crystal, space group, theory, result
AlFe2Ti, P4/mmm, PET-OMat-S (machine-learned potential), volume of the unit cell (Z = 1) 49.71 Å³
GaZn2CuTe4, I-42m, hybrid DFT (HSE06), volume of the unit cell 453.3 Å³; number of atoms in the cell 16
tetragonal rutile SnO2, -, DFT (PBEsol), volume of the conventional unit cell (6 atoms) 73.45 Å³; volume per atom 12.24 Å³
TbK3Cl6, P21/c, DFT (r2SCAN), volume of the unit cell (20 atoms) 622.6 Å³
Zr4Ti2AgIn, Pm, SevenNet-l3i5 (machine-learned potential), conventional cell volume (8 atoms) 166.2 Å³
PtAl3, P63/mmc, DFT (r2SCAN), unit cell volume (Z = 2) 126.1 Å³; volume per atom 15.76 Å³
Na2BeO2, Ibam, DFT (r2SCAN), cell volume V 202.8 Å³; number of formula units Z 4; volume per atom 10.14 Å³
Ag3Mo5, Cmm2, DFT (PBEsol), conventional cell volume 252.6 Å³; number of formula units Z 2
Re3TaS4Te4, R3m, DFT (PBEsol), "unit-cell volume (hexagonal axes, Z = 3) 776.3 Å³"
CuLaO3, R-3c, DFT (r2SCAN), "conventional cell volume (hexagonal axes, Z = 6) 344.4 Å³"
AlScN2, Pna21, DFT (PBEsol), unit cell volume 190.4 Å³; number of formula units Z 4
VO, Cmcm, DFT (r2SCAN), unit-cell volume (8 atoms) 69.09 Å³; volume per atom 8.637 Å³
SbHF2, P4/mmm, SevenNet-0 (machine-learned potential), volume of the conventional unit cell 83.59 Å³; number of formula units Z 1
Sc2Te, I4/mmm, rMS-RPBEl, cell volume (12 atoms) 277.3 Å³
Al3Ga3SbP2As3, Cm, DFT (LDA), cell volume V (Z = 2) 541.4 Å³
L10 FeNi, P4/mmm, DFT (PBEsol), unit cell volume 21.62 Å³; number of atoms in the cell 2